First-principles data

[GAM] BiSc5 in Cmmm, #65, (100) slab, t_film = 6.7 Å: work function = 3.1 eV
[r²SCAN+rVV10 with HSE06 band edges] MgAl2Se4 in R-3m, Si on Al's site, in the growth that favours it most: formation energy with Fermi level at valence band top (charge +1) = 0.24 eV, formation energy with Fermi level at valence band top (charge -1) = 2.69 eV
[r²SCAN] CuAu6Zn2 in C2/m: mean interband ε2 from 800 to 2500 nm = 34
[r²SCAN+U+rVV10] Br4CuLiRb in P-1, #2: energy above hull = 41 meV/atom, density = 3.90 g/cm³
[HSE06 + SOC] Pb2Te3 in C2/c, #15, mobile electrons: highest power factor over relaxation time (300 K) = 9.8 ×10¹⁰ W/(m K² s), highest power factor over relaxation time (600 K) = 24 ×10¹⁰ W/(m K² s), highest power factor over relaxation time (900 K) = 38 ×10¹⁰ W/(m K² s)
[r²SCAN] BIn2O12P3 in P63/m, #176: electron mass (in the ab plane) = 0.62 m_e, electron mass (along c) = 0.50 m_e
[r²SCAN+rVV10 shifted to the HSE06 gap] Cu3In3SiSe8 in P-4: calculated onset above band gap = 0.03 eV, onset of direct absorption at 10 per μm = 2.44 eV, direct absorption at 589 nm = 6.4 per μm, efficiency of an ideal solar cell 0.5 μm thick by direct absorption = 31.4 %
[r²SCAN+U shifted to the HSE06 gap] MnHP2O7 (manganese(III) hydrogen diphosphate) in P21/c, #14: refractive index at long wavelengths = 1.70, electronic permittivity = 2.90, refractive index at 589 nm = 1.73, birefringence at long wavelengths = 0.110, birefringence at 589 nm = 0.130, Abbe number = 31
[r²SCAN+rVV10 with HSE06 band edges] RbSbS2 in P-1, Sb on S's site, site 2i at 0.29 0.38 0.62: unpaired electrons (charge +3) = 0.00, unpaired electrons (charge +1) = 0.00, unpaired electrons (charge 0) = 1, unpaired electrons (charge -1) = 0.00
[HSE] F10Ni3Rb4 in I4/mmm, #139: calculated band gap = 6.1 eV
[PET-MAD-S 1.6 (machine-learned potential)] AsGaIn3P3 in Pm, #6, at 2 gigapascals (remark: without LO-TO splitting): highest zone-center phonon frequency = 355 cm⁻¹
[r²SCAN] IMgNZn in Pnma, #62, temperature: 600 K: frequency below which heat is carried in 100 nm grains (50%) = 63 cm-1, frequency below which heat is carried in 100 nm grains (90%) = 360 cm-1